First-principles data

Q: What does rMS-RPBEl give for NaKSeS (P3m1, No. 156)?
A: The unit cell volume is 124.5 Å³ and the number of atoms in the cell is 4.

Q: What does r2SCAN+D4 give for C3S2BrCl3 (P21/m, No. 11)?
A: The unit cell volume is 441.4 Å³, the number of formula units Z is 2 and the volume per atom is 24.52 Å³.